Simulation summary

Crystal; Space group; Theory; Remark; Result
CsRbF4; Cmmm; GGA-PBEsol; -; "conventional cell volume 233.6 Å³; number of atoms in the cell 12"
NbSe4; P4/mcc; r²SCAN; -; "conventional cell volume (10 atoms) 229.0 Å³; volume per atom 22.90 Å³"
Ti6VFe2Pt3N3; C2/m; GGA-PBEsol; doubtful: it relaxed to a cell whose proportions differ from the given one's by over 8%; "conventional cell volume 371.1 Å³; number of formula units Z 2"
tantalum cobalt phosphide (Ta4CoP); I422, no. 97; HSE; -; conventional cell volume (Z = 2) 183.4 Å³
intermetallic TaMo3; Fm-3m, no. 225; GGA-PBEsol; -; "conventional cell volume 253.1 Å³; number of atoms in the cell 16"
cesium silver scandium chloride (Cs2AgScCl6); Fm-3m, no. 225; MACE-MPA-0 (machine-learned potential); -; "conventional cell volume 1197 Å³; number of formula units Z 4"
Hg2SbI2; P-1, no. 2; r2SCAN+D3(BJ); -; conventional cell volume (Z = 2) 361.2 Å³
silver bismuth oxide (Ag3BiO4); P-43n, no. 218; MACE-MPA-0 (machine-learned potential); -; conventional cell volume (Z = 2) 237.1 Å³
indium vanadium oxide (InVO4); Cmmm, no. 65; GGA-PBE; -; conventional cell volume (12 atoms) 139.5 Å³
SnSSe; P3m1; PBE+D3(BJ); -; "conventional cell volume (Z = 4) 288.3 Å³; volume per atom 24.03 Å³"
cadmium mercury zinc telluride (Cd4HgZnTe6); P3m1, no. 156; GGA-PBEsol; -; conventional cell volume (12 atoms) 398.1 Å³
LiB6C; Amm2; r²SCAN; -; "conventional cell volume (32 atoms) 242.9 Å³; volume per atom 7.590 Å³"
B6N5P; Amm2, no. 38; PBE+D3(BJ); -; "conventional cell volume 240.0 Å³; number of atoms in the cell 24"
intermetallic LaCd2; P6/mmm, no. 191; HSE; -; conventional cell volume (3 atoms) 81.89 Å³
cesium silver promethium iodide (Cs2AgPmI6); P-3m1, no. 164; r2SCAN+rVV10; -; "conventional cell volume (Z = 1) 426.7 Å³; volume per atom 42.67 Å³"
magnesium zinc gallium selenide (Mg8Zn3GaSe12); Cm, no. 8; r²SCAN; -; "conventional cell volume 2436 Å³; number of formula units Z 4; volume per atom 25.37 Å³"
cadmium zinc oxide (CdZn5O6); Cm, no. 8; GGA-PBEsol; -; "conventional cell volume 300.2 Å³; number of atoms in the cell 24; volume per atom 12.51 Å³"
calcium zinc oxide (CaZn6O7); Imm2, no. 44; GGA-PBE; -; "conventional cell volume 365.1 Å³; number of formula units Z 2"
marcasite-type RuP2; Pnnm, no. 58; GGA-PBEsol; -; "conventional cell volume (Z = 2) 85.68 Å³; volume per atom 14.28 Å³"
hexagonal GeSb4Te7; P-3m1; DFT-LDA; -; conventional cell volume (Z = 1) 363.8 Å³
Pb2LaO3I; Pmma; HSE06+D3; -; conventional cell volume (Z = 4) 593.6 Å³
barium calcium zirconium oxide (BaCaZr2O6); Pmn2_1, no. 31; r²SCAN; -; "conventional cell volume 278.8 Å³; number of formula units Z 2; volume per atom 13.94 Å³"
scandium copper sulfide (ScCuS2); P3m1, no. 156; HSE; -; "conventional cell volume 73.64 Å³; number of formula units Z 1"
intermetallic TaW7; P4/mmm, no. 123; r²SCAN; -; "conventional cell volume 128.6 Å³; number of atoms in the cell 8"